First-principles data

Q: What does r2SCAN+D3(BJ) give for triclinic C10H10O4Te2 (P-1)?
A: The unit cell volume (26 atoms) is 292.3 Å³.

Q: What does PET-MAD-S 1.6 (machine-learned potential) give for tetragonal HgMg4O5 (I4/m)?
A: The unit cell volume is 210.0 Å³ and the number of formula units Z is 2.

Q: What does r2SCAN give for hexagonal AgBiCa (P6_3mc)?
A: The unit cell volume (Z = 2) is 159.6 Å³ and the volume per atom is 26.61 Å³.

Q: What does r2SCAN+rVV10 give for tetragonal BiGdI2O2 (P4mm)?
A: The unit cell volume is 145.7 Å³, the number of formula units Z is 1 and the volume per atom is 24.28 Å³.

Q: What does HSE06 give for orthorhombic CdS2SeTeZn3 (Pmm2)?
A: The unit cell volume (8 atoms) is 193.7 Å³ and the volume per atom is 24.22 Å³.

Q: What does r2SCAN give for rhombohedral Cd5Pb2S6Se (R3m)?
A: The unit cell volume (hexagonal axes, 42 atoms) is 1191 Å³.

Q: What does LDA give for orthorhombic BrCl3Na4 (Pmmm)?
A: The unit cell volume is 162.4 Å³ and the number of formula units Z is 1.

Q: What does r2SCAN give for monoclinic Br2Cu2S (C2/m)?
A: The unit cell volume is 471.8 Å³ and the number of formula units Z is 4.

Q: What does r2SCAN+U give for orthorhombic vanadyl arsenate (Pnma)?
A: The unit cell volume (28 atoms) is 362.9 Å³.

Q: What does r2SCAN+U+rVV10 give for Rb2KMnCl6 (P21/c)?
A: The unit cell volume is 580.6 Å³, the number of atoms in the cell is 20 and the volume per atom is 29.03 Å³.

Q: What does r2SCAN+U give for triclinic B16Bi8Fe7LaO48 (P-1)?
A: The unit cell volume is 888.8 Å³ and the number of formula units Z is 1.

Q: What does r2SCAN+D4 give for monoclinic BrH2LuO2 (P2_1/m)?
A: The unit cell volume (Z = 2) is 146.6 Å³.

Task: estimate the r2SCAN result for orthorhombic Hf2N2S (Immm).
Answer: unit cell volume 165.8 Å³ and number of formula units Z 2

Q: What does r2SCAN give for L12 AuTi3?
A: The unit cell volume is 66.62 Å³ and the number of formula units Z is 1.

Q: What does MACE-MPA-0 (machine-learned potential) give for orthorhombic Al3Cu2RhScZr2 (Amm2)?
A: The unit cell volume (18 atoms) is 308.9 Å³.

Q: What does r2SCAN give for orthorhombic K2S4Zn3 (Ibam)?
A: The unit cell volume (Z = 4) is 819.7 Å³.